Simulation summary

[MACE-MPA-0 (machine-learned potential)] AuZrP2 (space group P4/nmm, no. 129): cell volume V (Z = 2) = 135.5 Å³
[r2SCAN meta-GGA] CsMgInAs2 (space group C2/m, no. 12): unit cell volume = 652.2 Å³, number of atoms in the cell = 20